Calculations on IrSnP (P21/c) with r2SCAN meta-GGA yield a permittivity at 633 nm (ε1) of 3.6 and a permittivity at 633 nm (ε2) of 9.1.
Calculations on V4O7F5 (P1, No. 1) with r2SCAN+U yield a gap slope with pressure of -73.0 meV/GPa, a calculated gap slope with log volume of 1.52 eV, a calculated least direct gap slope with log volume of 1.55 eV, a log moment slope with log volume of 0.19 and a hydrostatic bulk modulus of 20.8 GPa.
With PET-OMat-S (machine-learned potential), we obtain for K2Au2Se3S (Amm2, No. 38) a shear modulus (Hill average) of 8.55 GPa, a Young's modulus (Hill average) of 22.60 GPa, a Poisson's ratio (Hill average) of 0.322, a longitudinal speed of sound in a polycrystal of 2.451 km/s, a transverse speed of sound in a polycrystal of 1.256 km/s and an elastic Debye temperature of 137.3 K.
Calculations on β-(Al0.25Ga0.75)2O3/β-AlGaO3, (−201) orientation, at the in-plane lattice constant of β-(Al0.25Ga0.75)2O3 with a dielectric-dependent hybrid + spin-orbit coupling (remark: this method failed a lab check: barrier for holes) yield a hole barrier from the first layer into the second of 0.166 eV.
Calculations on the yttrium silver sulfide YAgS2 (Pnma, No. 62) with r2SCAN meta-GGA yield a shear modulus of 25 GPa and a Young's modulus of 67 GPa.
Calculations on a neutral Ga-on-Al antisite in Sr5Ga2Al3Sn (P-6m2) (33-atom cell, from the pure elements) with r2SCAN+SOC (remark: doubtful: it includes the strain energy of another functional's geometry) yield a formation energy of -0.19 eV.
Calculations on intermetallic CuAgAl (I4mm, No. 107) with r2SCAN meta-GGA yield an interband ε2 (0.5 eV) of 13, an interband ε2 (0.75 eV) of 20, an interband ε2 (1 eV) of 37, an interband ε2 (1.25 eV) of 35, an interband ε2 (1.5 eV) of 17 and an interband ε2 (2 eV) of 11.
Calculations on the sodium silver copper fluoride NaAgCu2F8 (I-4, No. 82) with r2SCAN meta-GGA yield an electron mass (in the ab plane) of 20 m_e.
Calculations on intermetallic CuAgZn6 (P4/mmm, No. 123) with r2SCAN meta-GGA yield a unscreened plasma energy of free electrons of 8.37 eV, a least unscreened plasma energy over polarisations of 8.21 eV, a lowest plasmon of 12.42 eV, a plasmonic quality −ε1/ε2 at 633 nm of 0.47, a sunlight absorbed by an opaque piece of 25 % and a daylight through a 10 nm film of 13 %.
With r2SCAN meta-GGA, we obtain for the samarium europium nickel carbide Sm4EuNi3C (Cmcm, No. 63) a formation energy of -0.23 eV per atom.
With DFT (PBEsol), we obtain for LaZn2SbAs (P4/nmm, No. 129) a formation energy of -0.47 eV per atom.
Calculations on Se on the Cl site (Se(Cl)) in ScOCl (Pmmn, No. 59) with r2SCAN+rVV10 with HSE06 band edges (remark: further charges may be stable) yield an emission width at 300 K (electron capture at charge 0) of 0.54 eV.